Compound & Space group & Case & expt. & Functional & Remark & Result \\
\hline
C$_{17}$H$_{17}$ClN$_2$O$_3$ & #2 & self-localized electron & - & r2SCAN+rVV10 & - & E$_{ST}$ 0.84 eV; level depth from the CBM (E$_{CBM}$ − E) 2.14 eV; lattice distortion energy 1.30 eV \\
rock-salt AgF & Fm-3m & - & band gap 2.8 eV & HSE & - & calculated E$_g$ 1.49 eV \\
Gd$_3$LuGe$_4$O$_{14}$(11$\bar{2}$0) & #166 & - & - & r²SCAN & - & surface energy per unit area 1.25 J/m² \\
ordered In$_{0.2}$Al$_{0.8}$Sb & #44 & - & - & MACE-MPA-0+D3(BJ) (machine-learned potential) & - & formation energy from the elements -0.07 eV atom⁻¹ \\
Sr4BiSbO & I4mm & holes & - & HSE06 + SOC & - & Seebeck coefficient α for a doping density of 1e+18/cm³ at 900 K 565 μV K⁻¹; Seebeck coefficient α for a doping density of 1e+19/cm³ at 900 K 371 μV K⁻¹; Seebeck coefficient α for a doping density of 1e+20/cm³ at 900 K 189 μV K⁻¹; Seebeck coefficient α for a doping density of 1e+21/cm³ at 900 K 60 μV K⁻¹ \\
Ti$_3$NbRh$_4$ & #51 & - & - & r²SCAN & - & calculated E$_g$ 0.00 eV \\
C$_{22}$H$_{23}$ClN$_2$O$_3$ & #1 & - & - & r2SCAN+rVV10 & - & energy above hull (E$_{hull}$) 267 meV atom⁻¹; E$_{coh}$ 4.86 eV atom⁻¹; mass per unit volume 1.48 g cm⁻³ \\
AsP$_2$ & #12 & - & - & r2SCAN+rVV10 & - & shear modulus of elasticity 17.1 GPa; Young modulus 41.9 GPa; Poisson ratio (ν) 0.23; mass per unit volume 3.28 g cm⁻³; hydrostatic bulk modulus 17.3 GPa; universal anisotropy 6.1 \\
Sr2FeNbO6 & Fm-3m & - & - & HSE & - & maximum absolute site-projected moment within Fe spheres 4.05 μB \\
1T-TiTe2 & P-3m1 & sheet, 3 layers & - & r2SCAN+D3(BJ) & - & cleavage energy E$_{cl}$ 0.45 J/m² \\
SrAlF6 & Fm-3m & - & - & r²SCAN & - & main component V$_{zz}$ of the EFG tensor at Sr 0.00 ×10²¹ V/m²; main component V$_{zz}$ of the EFG tensor at Al 0.00 ×10²¹ V/m²; main component V$_{zz}$ of the EFG tensor at F 2.77 ×10²¹ V/m²; quadrupole asymmetry parameter for fluorine 0.00 \\
LiPrO2 & P21/c & Cl on O's site, site 4e at 0.07 0.63 0.8, in the growth that favours it most & - & r2SCAN with HSE06 band edges & further charges may be stable & defect formation energy E^f for a mid-gap Fermi level 0.03 eV \\